Computed values

When ZrTiVN4 (Cmc21) is calculated with PET-OMat-S (machine-learned potential), the unit cell volume (28 atoms) is 286.6 Å³.
When Ba4Ga4SnSe12 (P-421c) is calculated with BEEF-vdW, the cell volume V is 1297 Å³ and the number of atoms in the cell is 42.
We ran SevenNet-0 (machine-learned potential) on VTaGe4 (Pmc21) and found that its cell volume V is 195.8 Å³, its number of atoms in the cell is 12 and its volume per atom is 16.32 Å³.
When HgMnTe2 (Cm) is calculated with DFT (PBEsol), the unit-cell volume (8 atoms) is 253.1 Å³ and the volume per atom is 31.63 Å³.
When Tl2Te3 (Cc) is calculated with r2SCAN+rVV10, the conventional cell volume (Z = 4) is 700.2 Å³.
When MnP-type NiSi is calculated with r2SCAN0, the conventional cell volume (8 atoms) is 92.48 Å³.
We ran r2SCAN-L on Li2O (P42/mnm) and found that its conventional cell volume (6 atoms) is 55.12 Å³ and its volume per atom is 9.187 Å³.
When Au3BiO6 (Cmmm) is calculated with DFT (PBEsol), the unit-cell volume (20 atoms) is 273.8 Å³.
We ran HSE06+D3(BJ) on Hf2TiS4Se2 (P3m1) and found that its conventional cell volume (Z = 1) is 189.0 Å³.
We ran GFN1-xTB (tight binding) on W2MoSnS8 (P-6m2) (remark: doubtful: it relaxed to a cell whose proportions differ from the given one's by over 8%) and found that its cell volume is 205.1 Å³ and its number of formula units Z is 1.
We ran optB86b-vdW on 1T-ZrS2 (P-3m1) and found that its cell volume V is 67.38 Å³ and its number of atoms in the cell is 3.
We ran r2SCAN+rVV10 on RuSF2 (P21/c) and found that its conventional cell volume is 667.2 Å³ and its number of atoms in the cell is 48.
We ran DFT (PBE) on NaNbS3 (R3m) and found that its unit-cell volume (hexagonal axes) is 353.8 Å³, its number of formula units Z is 3 and its volume per atom is 23.59 Å³.
When LaScAl2 (P4/mmm) is calculated with DFT (PBEsol), the unit cell volume is 89.91 Å³ and the number of atoms in the cell is 4.
We ran DFT (r2SCAN) on LuRh2Sb (Fm-3m) and found that its unit-cell volume (16 atoms) is 279.5 Å³.
We ran DFT (PBEsol) on Sr2Hf2SiCl5 (Immm) and found that its unit-cell volume (20 atoms) is 470.4 Å³.
We ran DFT (r2SCAN) on Y7ScIn4N12 (I4/mmm) and found that its volume of the unit cell is 662.5 Å³ and its number of atoms in the cell is 48.
When AgCu2GaS4 (Pmn21) is calculated with DFT (r2SCAN), the conventional cell volume is 307.9 Å³ and the number of formula units Z is 2.
When SrGaGeH (P3m1) is calculated with PET-OMAD-S+D3(BJ) (machine-learned potential), the cell volume (Z = 1) is 70.52 Å³ and the volume per atom is 17.63 Å³.
We ran DFT (r2SCAN) on Au2RuMoO6 (P3) and found that its unit-cell volume is 801.0 Å³, its number of atoms in the cell is 60 and its volume per atom is 13.35 Å³.
When Pt (I4/mmm) is calculated with HISS, the cell volume (2 atoms) is 30.28 Å³.
When CsCl-type TaW is calculated with EAM (force field), the conventional cell volume (Z = 1) is 33.54 Å³.
When KTlCl4 (I41/a) is calculated with r2SCAN+rVV10, the cell volume V is 707.0 Å³, the number of formula units Z is 4 and the volume per atom is 29.46 Å³.
We ran DFT (r2SCAN) on Ba3TcO6 (C2/m) and found that its unit-cell volume is 333.2 Å³ and its number of formula units Z is 2.
We ran PET-OMat-S (machine-learned potential) on V5C4N (R-3m) and found that its cell volume (hexagonal axes) is 269.0 Å³, its number of atoms in the cell is 30 and its volume per atom is 8.965 Å³.
We ran DFT (r2SCAN) on Cs2Ta3W3Te4S8 (Pmm2) and found that its conventional cell volume is 551.4 Å³, its number of formula units Z is 1 and its volume per atom is 27.57 Å³.
When CaInGaO4 (Pnma) is calculated with hybrid DFT (HSE06), the unit-cell volume (Z = 4) is 320.6 Å³ and the volume per atom is 11.45 Å³.
When HfZr2N3 (P-3m1) is calculated with PET-OMAD-S (machine-learned potential), the unit cell volume (Z = 1) is 69.87 Å³.
We ran DFT (r2SCAN) on Sc2AlN3 (Immm) and found that its unit cell volume is 125.7 Å³ and its number of atoms in the cell is 12.
We ran DFT (PBEsol) on CrBiS2 (C2/m) (remark: doubtful: it relaxed to a cell whose proportions differ from the given one's by over 8%) and found that its volume of the conventional unit cell is 168.0 Å³ and its number of formula units Z is 2.
We ran DFT (r2SCAN) on Ta3NbC2N2 (I4/mmm) and found that its cell volume V is 174.2 Å³ and its number of formula units Z is 2.
When Na2NiVF7 (Imma) is calculated with DFT (r2SCAN), the unit cell volume is 548.2 Å³ and the number of formula units Z is 4.